Calculated properties

[DFT-r2SCAN] olivine-type Ca₂GeS₄: magnetic moment per formula unit = 0.00 μB
[DFT-r2SCAN] nickel beryllium silicide (Ni₂BeSi₂) in P3m1: magnetic moment per formula unit = 0.00 μB
[DFT-r2SCAN] NaLi₃(BF₄)₄ in P2/m: magnetic moment per formula unit = 0.00 μB
[DFT-r2SCAN] Ti₅Fe₄In₂ intermetallic in Cmmm (remark: the magnetic order is undecided): magnetic moment per formula unit = 1.23 μB
[DFT-r2SCAN] Sc₂OsSn intermetallic in P4/mmm: magnetic moment per formula unit = 0.00 μB
[DFT (LDA)] indium tin chromium hydride (InSnCrH₆) in P6̄m2 (remark: another spin order may be lower): magnetic moment per formula unit = 1.00 μB
[DFT-r2SCAN] Mn₂Co₂Zn intermetallic in P4₁2₁2: magnetic moment per formula unit = 10.57 μB
[DFT-r2SCAN] SmMoFe₁₁ intermetallic in Imm2 (remark: 4f moments left out): magnetic moment per formula unit = 26.24 μB
[r²SCAN+rVV10] scandium pyrogermanate in P2₁/c: magnetic moment per formula unit = 0.00 μB
[vdW-DF-cx] ThOBr₂ in R3m: magnetic moment per formula unit = 0.00 μB
[DFT-r2SCAN] TaOsIrZn intermetallic in P4₂/mmc: magnetic moment per formula unit = 0.00 μB
[DFT-r2SCAN] tantalum vanadium oxide (TaVO₅) in Cmcm: magnetic moment per formula unit = 0.00 μB
[DFT-r2SCAN] lanthanum niobium oxide (LaNb₃O₉) in C2/m: magnetic moment per formula unit = 0.00 μB
[DFT-r2SCAN] spinel Y₂MgTe₄: magnetic moment per formula unit = 0.00 μB
[DFT-PBEsol] Mg₃Ta₅Au₄ intermetallic in P4/mmm: magnetic moment per formula unit = 0.00 μB
[r²SCAN+U] strontium cerium vanadium oxide (SrCe₃V₄O₁₆) in P4̄m2: magnetic moment per formula unit = 2.00 μB